Calculations on CsCl-type RhIn in Pm-3m with HSE06 yield a density of electronic states g(E) within roughly 0.2 eV on either side of the Fermi level of 0.437 states/eV per atom and an average electron speed at the Fermi level of 5.081 10⁵ m/s. Calculations on the (100) surface of BaCoNiP2 in I-4m2 (3.8 Å film) with PBEsol yield a density of electronic states g(E) within roughly 0.2 eV on either side of the Fermi level of 0.974 states/eV per atom. With AM05, we obtain for orthorhombic TiNbWCu in Pmmm a density of electronic states g(E) within roughly 0.2 eV on either side of the Fermi level of 0.842 states/eV per atom and an average electron speed at the Fermi level of 3.787 10⁵ m/s. Calculations on orthorhombic MnCo in Pmma with PBEsol yield a density of electronic states g(E) within roughly 0.2 eV on either side of the Fermi level of 0.971 states/eV per atom and an average electron speed at the Fermi level of 2.807 10⁵ m/s. Calculations on orthorhombic Pt5ZnAl2 in Cmmm with LDA yield a density of electronic states g(E) within roughly 0.2 eV on either side of the Fermi level of 0.166 states/eV per atom. With HSE06, we obtain for hexagonal ZrNiAs in P63/mmc a density of electronic states g(E) within roughly 0.2 eV on either side of the Fermi level of 0.480 states/eV per atom, an isotropic shear modulus μ (Hill approximation) of 83.95 GPa, a VRH Young's modulus of 215.7 GPa, a C11 of 313.9 GPa, a C12 of 161.3 GPa and a C13 of 96.15 GPa. With LDA, we obtain for a sheet of NbSnS2Se2 in C2/m (1 layer) a density of electronic states g(E) within roughly 0.2 eV on either side of the Fermi level of 0.443 states/eV per atom. With TPSS, we obtain for Ca2AuIn in P4/mmm a density of electronic states g(E) within roughly 0.2 eV on either side of the Fermi level of 0.591 states/eV per atom. Calculations on monoclinic Pd4AuCuSn4 in Pm (+3.6% uniaxial strain along [010], other dimensions held) with PBEsol yield a density of electronic states g(E) within roughly 0.2 eV on either side of the Fermi level of 0.373 states/eV per atom, a strain energy E_s of 11.83 meV atom⁻¹ and a σ_uniaxial (tensile > 0) of 5.386 GPa. With GFN1-xTB (tight binding), we obtain for 2H-NbS2 in P63/mmc (+1.2% biaxial strain in the (0001) plane) (remark: doubtful: it relaxed to a cell whose proportions differ from the given one's by over 8%) a density of electronic states g(E) within roughly 0.2 eV on either side of the Fermi level of 1.468 states/eV per atom, a strain energy E_s of 2.635 meV atom⁻¹ and a direction-averaged in-plane stress σ_ip (positive for tension) of 1.664 GPa. With BEEF-vdW, we obtain for Ti3Pd7 in C2/m a density of electronic states g(E) within roughly 0.2 eV on either side of the Fermi level of 0.775 states/eV per atom. With r2SCAN, we obtain for tetragonal Sc4FeAl3 in P4/mmm (+2.4% biaxial strain in the (001) plane, other dimensions held) a density of electronic states g(E) within roughly 0.2 eV on either side of the Fermi level of 0.328 states/eV per atom and a direction-averaged in-plane stress σ_ip (positive for tension) of 4.505 GPa. With r2SCAN, we obtain for YAgSn in P63mc a density of electronic states g(E) within roughly 0.2 eV on either side of the Fermi level of 0.141 states/eV per atom. With MS-B86bl, we obtain for Pd7In in I4/mmm a density of electronic states g(E) within roughly 0.2 eV on either side of the Fermi level of 1.219 states/eV per atom. Calculations on NbCo4Al in F-43m (+1.5% uniaxial strain along [001]) with r2SCAN yield a density of electronic states g(E) within roughly 0.2 eV on either side of the Fermi level of 1.176 states/eV per atom, a strain energy E_s of 1.812 meV atom⁻¹ and a σ_uniaxial (tensile > 0) of 3.196 GPa. Calculations on trigonal MgRh2ZnGa2 in P-3m1 with HSE06 yield a density of electronic states g(E) within roughly 0.2 eV on either side of the Fermi level of 0.324 states/eV per atom.